Computed values

Sc6C3S2 in C2/m by r2SCAN -> N_3d(E_F) of Sc in states/(eV·Sc atom) 0.48, N_2p(E_F) of C in states/(eV·C atom) 0.031, N_3p(E_F) of S in states/(eV·S atom) 0.026
AuSb2Te in R-3m by r2SCAN+rVV10 -> N_5d(E_F) of Au in states/(eV·Au atom) 0.094, N_5s(E_F) of Sb in states/(eV·Sb atom) 0.040, N_5p(E_F) of Sb in states/(eV·Sb atom) 0.59, N_5s(E_F) of Te in states/(eV·Te atom) 0.037, N_5p(E_F) of Te in states/(eV·Te atom) 0.47
ErCu4Al8 in I4/mmm by r2SCAN -> N_5d(E_F) of Er in states/(eV·Er atom) 0.56, N_3d(E_F) of Cu in states/(eV·Cu atom) 0.069, N_3p(E_F) of Al in states/(eV·Al atom) 0.18
ZrTiNb3 in Cmcm by r2SCAN -> N_4d(E_F) of Zr in states/(eV·Zr atom) 1.39, N_3d(E_F) of Ti in states/(eV·Ti atom) 1.44, N_4d(E_F) of Nb in states/(eV·Nb atom) 1.36
YAg2 in I4/mmm by r2SCAN -> N_4d(E_F) of Y in states/(eV·Y atom) 0.66, N_4d(E_F) of Ag in states/(eV·Ag atom) 0.024
SrZrNi2As2 in P63/mmc by r2SCAN -> N_4d(E_F) of Sr in states/(eV·Sr atom) 0.23, N_4d(E_F) of Zr in states/(eV·Zr atom) 0.71, N_3d(E_F) of Ni in states/(eV·Ni atom) 0.32, N_4s(E_F) of As in states/(eV·As atom) 0.007, N_4p(E_F) of As in states/(eV·As atom) 0.13
Mg6CuGa in I4/mmm by r2SCAN -> N_3d(E_F) of Cu in states/(eV·Cu atom) 0.073, N_4s(E_F) of Ga in states/(eV·Ga atom) 0.065, N_4p(E_F) of Ga in states/(eV·Ga atom) 0.46
Co3Ni2 in R-3m by r2SCAN -> N_3d(E_F) of Co in states/(eV·Co atom) 0.74, N_3d(E_F) of Ni in states/(eV·Ni atom) 0.88
Co12Pt17 in I-43m by r2SCAN -> N_3d(E_F) of Co in states/(eV·Co atom) 0.88, N_5d(E_F) of Pt in states/(eV·Pt atom) 0.44
ScPtGa2 in Cmcm by r2SCAN -> N_3d(E_F) of Sc in states/(eV·Sc atom) 0.64, N_5d(E_F) of Pt in states/(eV·Pt atom) 0.16, N_4s(E_F) of Ga in states/(eV·Ga atom) 0.021, N_4p(E_F) of Ga in states/(eV·Ga atom) 0.22
CsCl-type SrCd by r2SCAN -> N_4d(E_F) of Sr in states/(eV·Sr atom) 0.78, N_4d(E_F) of Cd in states/(eV·Cd atom) 0.006
Hf8C4N in R-3m by r2SCAN -> N_5d(E_F) of Hf in states/(eV·Hf atom) 0.57, N_2p(E_F) of C in states/(eV·C atom) 0.064, N_2p(E_F) of N in states/(eV·N atom) 0.11
YbTcRhSi2 in I-4m2 by r2SCAN -> N_5d(E_F) of Yb in states/(eV·Yb atom) 0.31, N_4f(E_F) of Yb in states/(eV·Yb atom) 3.37, N_4d(E_F) of Tc in states/(eV·Tc atom) 0.68, N_4d(E_F) of Rh in states/(eV·Rh atom) 0.26, N_3p(E_F) of Si in states/(eV·Si atom) 0.16
Zr2RuPt5 in Pbam by r2SCAN -> N_4d(E_F) of Zr in states/(eV·Zr atom) 0.18, N_4d(E_F) of Ru in states/(eV·Ru atom) 1.29, N_5d(E_F) of Pt in states/(eV·Pt atom) 0.52
Zr5Pd9P7 in Amm2 by r2SCAN -> N_4d(E_F) of Zr in states/(eV·Zr atom) 0.49, N_4d(E_F) of Pd in states/(eV·Pd atom) 0.22, N_3p(E_F) of P in states/(eV·P atom) 0.15
Cu2Ga2Al in Pmmn by r2SCAN -> N_3d(E_F) of Cu in states/(eV·Cu atom) 0.071, N_4s(E_F) of Ga in states/(eV·Ga atom) 0.080, N_4p(E_F) of Ga in states/(eV·Ga atom) 0.18, N_3p(E_F) of Al in states/(eV·Al atom) 0.15